Calculated properties

Formula, Symmetry, Method, Largest thickness-shear coupling k² [%], "Maximum e31,f [C m⁻²]", "Largest energy harvesting figure of merit e31,f²/ε [GPa]"
ZnIn2GeN4, I-42m, r2SCAN, 3.4, 0.64, 3.7
La3MnAlS7, P63, r2SCAN and HSE06, 17.1, 1.37, 7.5